First-principles data

[DFT (r2SCAN)] cubic Ra2PmPtO6 [Fm-3m]: site moments without 4f moments (Pt) = 0.34 μB, site moments without 4f moments (O) = 0.09 μB